Calculated properties

HSE06 gives a complex of a substitutional antimony atom and a substitutional platinum atom (Sb_Si–Pt_Si) in silicon-I a total spin moment for q = +1 of 0 μ_B and a total spin moment for q = 0 of 1 μ_B. HSE06 gives a complex of an arsenic monovacancy and indium on the gallium site (V_As–In_Ga) in zinc-blende gallium arsenide a total spin moment for q = +1 of 0 μ_B, a total spin moment for q = -1 of 0 μ_B and a total spin moment for q = -2 of 1 μ_B. HSE06 predicts that a complex of vanadium on the silicon site and aluminum on the silicon site in 4H-silicon carbide (#186) has a total spin moment for q = 0 of 0 μ_B, a total spin moment for q = -1 of 1 μ_B and a total spin moment for q = -2 of 2 μ_B. HSE06 predicts that a complex of nitrogen on the oxygen site and calcium on the lanthanum site (N_O–Ca_La) in rhombohedral perovskite lanthanum aluminate (remark: Ca_La–N_O(+6) may not be converged) has a total spin moment for q = +6 of 0 μ_B. HSE06 gives a complex of a zinc monovacancy and aluminum on the gallium site (V_Zn–Al_Ga) in monoclinic InGaZnO₄ (IGZO) (#10) (an ordered alloy) (remark: the host may rearrange around Al_Ga–v_Zn(+1); a lower state of Al_Ga–v_Zn(+1) may be missing; Al_Ga–v_Zn can rearrange into a lower defect) a total spin moment for q = +1 of 1 μ_B. HSE06 predicts that a complex of copper at an interstitial site and nitrogen on the oxygen site (Cuᵢ–N_O) in monoclinic hafnium oxide has a total spin moment for q = +2 of 0 μ_B, a total spin moment for q = +1 of 1 μ_B and a total spin moment for q = 0 of 0 μ_B.